Task: estimate the r2SCAN+rVV10 result for AgGa2Te4 (P-42m).
Answer: energy of formation -0.3 eV/atom

Task: estimate the r2SCAN+rVV10 result for HfPt₃Se₅Te₃ (P3m1).
Answer: energy of formation -0.6 eV/atom